DFT results

YVFe₂ (space group P4/mmm); r²SCAN; 4d-projected electron count per Y site in the occupied bands: 2.5; Y 4d-band center vs. E_F (occupied states): -1.62 eV; 3d-projected electron count per V site in the occupied bands: 3.9; V 3d-band center vs. E_F (occupied states): -2.14 eV; 3d-projected electron count per Fe site in the occupied bands: 6.7; Fe 3d-band center vs. E_F (occupied states): -2.67 eV
MgCu₄ZnAl₂ (space group P4/mmm); r²SCAN; 3d-projected electron count per Cu site in the occupied bands: 9.8; Cu 3d-band center vs. E_F (occupied states): -3.90 eV; 3d-projected electron count per Zn site in the occupied bands: 10; Zn 3d-band center vs. E_F (occupied states): -8.01 eV; 3p-projected electron count per Al site in the occupied bands: 3.2; Al 3p-band center vs. E_F (occupied states): -3.80 eV
PdAuGa₂ (space group C2/m); r²SCAN; 4d-projected electron count per Pd site in the occupied bands: 9.3; Pd 4d-band center vs. E_F (occupied states): -3.70 eV; 5d-projected electron count per Au site in the occupied bands: 9.5; Au 5d-band center vs. E_F (occupied states): -5.34 eV; 4s-projected electron count per Ga site in the occupied bands: 1.3; Ga 4s-band center vs. E_F (occupied states): -6.40 eV
SrPt₆Ga₁₂ (space group R-3m); r²SCAN; 5d-projected electron count per Pt site in the occupied bands: 8.9; Pt 5d-band center vs. E_F (occupied states): -4.17 eV; 4s-projected electron count per Ga site in the occupied bands: 1.1; Ga 4s-band center vs. E_F (occupied states): -7.04 eV; 4p-projected electron count per Ga site in the occupied bands: 2.1; Ga 4p-band center vs. E_F (occupied states): -4.26 eV
Cs₂CeS₂Br₂ (space group I4/mmm); r²SCAN+rVV10; 5p-projected electron count per Cs site in the occupied bands: 6.0; centroid of the occupied Cs 5p PDOS (E_VBM = 0): -7.80 eV; 5d-projected electron count per Ce site in the occupied bands: 2.2; 4f-projected electron count per Ce site in the occupied bands: 1.0; centroid of the occupied Ce 4f PDOS (E_VBM = 0): -1.36 eV; 3p-projected electron count per S site in the occupied bands: 4.6
Sr₂Pt₃AuGe₄ (space group P-4m2); r²SCAN; 4p-projected electron count per Ge site in the occupied bands: 3.0; Ge 4p-band center vs. E_F (occupied states): -3.53 eV
Mn₆O₇F₅ (space group P1); r²SCAN+U; 3d-projected electron count per Mn site in the occupied bands: 4.8; centroid of the occupied Mn 3d PDOS (E_VBM = 0): -3.35 eV; 2p-projected electron count per O site in the occupied bands: 5.0; centroid of the occupied O 2p PDOS (E_VBM = 0): -2.75 eV; 2p-projected electron count per F site in the occupied bands: 5.6; centroid of the occupied F 2p PDOS (E_VBM = 0): -4.70 eV
Tl₃InAt₄ (space group I4/mmm); r²SCAN+rVV10; 6s-projected electron count per Tl site in the occupied bands: 2.0; centroid of the occupied Tl 6s PDOS (E_VBM = 0): -5.20 eV; 6p-projected electron count per Tl site in the occupied bands: 1.0; centroid of the occupied Tl 6p PDOS (E_VBM = 0): -3.71 eV; 5s-projected electron count per In site in the occupied bands: 1.9; centroid of the occupied In 5s PDOS (E_VBM = 0): -3.54 eV